First-principles data

strained cells' levels (r²SCAN, without spin-orbit coupling) run on Ge4Te3S (space group R-3m), temperature: 600, bands: hse06, carriers: holes, doping: 19 finished: holes' deformation potential = 2.9 eV